{"compound": "Ni6Ca2As5", "space_group": "I4/mmm, tetragonal", "method": "r2SCAN", "r2SCAN electron-phonon resistivity at 300 K in the lowest-resistivity direction, including any SOC correction [micro-ohm cm]": 34.57}
{"compound": "CdNa", "space_group": "Fd-3m, cubic", "method": "r2SCAN", "r2SCAN electron-phonon resistivity at 300 K in the lowest-resistivity direction, including any SOC correction [micro-ohm cm]": 14.81}